DFT results

Within r2SCAN, ZnSr2Ge2O7 melilite is found to have a Pugh's ductility index (B/G) of 2.25, a longitudinal wave velocity of 5.43 km s⁻¹, a sound velocity vT (shear mode) of 2.87 km s⁻¹, a vm of 3.21 km s⁻¹, a Debye characteristic temperature of 389 K and a κph,min of 1.0 W/(m K). Within r2SCAN+U, VSrSi2O6 (C2/c) is found to have a Pugh's ductility index (B/G) of 1.83, a longitudinal wave velocity of 7.23 km s⁻¹, a sound velocity vT (shear mode) of 4.07 km s⁻¹, a vm of 4.52 km s⁻¹, a Debye characteristic temperature of 591 K and a κph,min of 1.6 W/(m K). Within r2SCAN, AuRh3Zr4 (Imm2) (remark: metallic, and in good metals electrons carry most of the heat) is found to have a Pugh's ductility index (B/G) of 4.41, a longitudinal wave velocity of 4.62 km s⁻¹, a sound velocity vT (shear mode) of 1.93 km s⁻¹, a vm of 2.18 km s⁻¹, a Debye characteristic temperature of 245 K and a κph,min of 0.67 W/(m K). Au2Pd9V (P4/mmm) was studied in r2SCAN (remark: metallic, and in good metals electrons carry most of the heat), where its Pugh's ductility index (B/G) equals 3.45, its longitudinal wave velocity equals 4.38 km s⁻¹, its sound velocity vT (shear mode) equals 2.00 km s⁻¹, its vm equals 2.26 km s⁻¹, its Debye characteristic temperature equals 271 K and its κph,min equals 0.76 W/(m K). Ca2Sr3P3 (P63/mcm) was studied in r2SCAN+rVV10, where its Pugh's ductility index (B/G) equals 1.68, its longitudinal wave velocity equals 4.98 km s⁻¹, its sound velocity vT (shear mode) equals 2.87 km s⁻¹, its vm equals 3.18 km s⁻¹, its Debye characteristic temperature equals 315 K and its κph,min equals 0.66 W/(m K). MoVTi (Imma) was studied in r2SCAN (remark: metallic, and in good metals electrons carry most of the heat), where its Pugh's ductility index (B/G) equals 3.52, its longitudinal wave velocity equals 6.07 km s⁻¹, its sound velocity vT (shear mode) equals 2.75 km s⁻¹, its vm equals 3.10 km s⁻¹, its Debye characteristic temperature equals 369 K and its κph,min equals 1.0 W/(m K). CoTi10As5 (I422) was studied in r2SCAN (remark: metallic, and in good metals electrons carry most of the heat), where its Pugh's ductility index (B/G) equals 1.84, its longitudinal wave velocity equals 6.44 km s⁻¹, its sound velocity vT (shear mode) equals 3.61 km s⁻¹, its vm equals 4.02 km s⁻¹, its Debye characteristic temperature equals 481 K and its κph,min equals 1.2 W/(m K). Within r2SCAN, CoMn3 (P4/mmm) (remark: metallic, and in good metals electrons carry most of the heat) is found to have a Pugh's ductility index (B/G) of 1.40, a longitudinal wave velocity of 5.49 km s⁻¹, a sound velocity vT (shear mode) of 3.32 km s⁻¹, a vm of 3.67 km s⁻¹, a Debye characteristic temperature of 463 K and a κph,min of 1.2 W/(m K). Within r2SCAN, HfTa14Nb (Cmmm) (remark: metallic, and in good metals electrons carry most of the heat) is found to have a Pugh's ductility index (B/G) of 3.22, a longitudinal wave velocity of 4.13 km s⁻¹, a sound velocity vT (shear mode) of 1.94 km s⁻¹, a vm of 2.18 km s⁻¹, a Debye characteristic temperature of 247 K and a κph,min of 0.64 W/(m K). Within r2SCAN, ZrPtCuSi2 (I-4m2) (remark: metallic, and in good metals electrons carry most of the heat) is found to have a Pugh's ductility index (B/G) of 2.24, a longitudinal wave velocity of 5.65 km s⁻¹, a sound velocity vT (shear mode) of 2.99 km s⁻¹, a vm of 3.34 km s⁻¹, a Debye characteristic temperature of 403 K and a κph,min of 1.1 W/(m K). Within r2SCAN, NiYBaS3 (Cmcm) is found to have a Pugh's ductility index (B/G) of 2.02, a longitudinal wave velocity of 4.58 km s⁻¹, a sound velocity vT (shear mode) of 2.50 km s⁻¹, a vm of 2.79 km s⁻¹, a Debye characteristic temperature of 292 K and a κph,min of 0.66 W/(m K). RuZnCa2O6 (C2/m) was studied in r2SCAN, where its Pugh's ductility index (B/G) equals 3.40, its longitudinal wave velocity equals 6.55 km s⁻¹, its sound velocity vT (shear mode) equals 3.01 km s⁻¹, its vm equals 3.39 km s⁻¹, its Debye characteristic temperature equals 447 K and its κph,min equals 1.4 W/(m K).